DFT results

Cu2TeI4 [No. 87] was studied in r2SCAN+rVV10, where its zz component of the Cu electric-field-gradient tensor in its principal axis system equals -0.54 ×10²¹ V/m², its asymmetry parameter of the electric field gradient at Cu equals 0.00, its absolute value of eQV_zz/h at the copper nucleus equals 2.87 MHz, its frequency of the uppermost Cu NQR line equals 1.44 MHz, its zz component of the Te electric-field-gradient tensor in its principal axis system equals -132 ×10²¹ V/m² and its asymmetry parameter of the electric field gradient at Te equals 0.00. Within r2SCAN shifted to the HSE06 gap + SOC, K3Bi5Cu2S10 [Pnnm] is found to have a calculated optical absorption onset relative to Eg of 0.09 eV, a lowest photon energy with direct absorption coefficient α_dir ≥ 10 μm⁻¹ of 2.17 eV, a direct optical absorption coefficient α at λ = 589 nm of 5.9 per μm and a theoretical maximum power conversion efficiency of a 0.5 μm thick solar cell from direct absorption of 29.7 %. Within r2SCAN+rVV10, germanium(IV) selenide (GeSe2) [No. 43] is found to have a density of 4.38 g/cm³, an energy above the convex hull of competing phases of 11 meV/atom and an atomization energy per atom of 3.44 eV per atom. When GeSe2 (amorphous) is measured, the density is 4.22 g/cm³. When GeSe2 (phase not stated) is measured, the cohesive energy is 3.14 eV per atom (heats of formation). Within PBEsol, Cd4MgSe5 [I-4m2] is found to have an atomic volume of 27.7 A^3/atom. Gd7LuO12 [No. 24] was studied in r2SCAN and HSE06, where its elastic stiffness C44 equals 67.7 GPa, its elastic stiffness C55 equals 68.3 GPa and its elastic stiffness C66 equals 69.1 GPa. CrMnIr6 [No. 123] was studied in r²SCAN, where its closest Ir–Ir contact distance equals 2.67 Å, its nearest-neighbour bond length d(Cr–Ir) equals 2.68 Å and its nearest-neighbour bond length d(Mn–Ir) equals 2.69 Å. Within r2SCAN+rVV10, an Ag (111)/cubic LaAlO3 (110) stack is found to have a shortest film–substrate distance of 2.24 Å and an interface dipole Δ of 0.75 eV. A neutral Ge vacancy defect in Na2TiGeO5 [No. 129] (36-atom cell) was studied in B1WC, where its calculated widest band gap in the vicinity of the Fermi level equals 2.419 eV, its calculated energy gap between occupied and unoccupied states equals 2.419 eV, its net spin magnetic moment per cell equals 4 μB and its highest spin magnetic moment among all atomic sites equals 0.809 μB. Within PBEsol, scheelite-type calcium molybdenum oxide [No. 88] (+2% biaxial strain in the (001) plane) is found to have an ε⊥ (normal to the (001) plane) of -1.461 %. NaIn2I3 [Immm] was studied in r2SCAN+rVV10, where its formation energy per atom equals -0.79 eV per atom. Y6CoSn2 [No. 44] was studied in r²SCAN, where its calculated fundamental gap including spin–orbit effects equals 0.00 eV. Nb4C3P [P63/mmc] was studied in r²SCAN, where its real part of the dielectric function at 633 nm equals -8.6 and its ε″(633 nm) equals 30.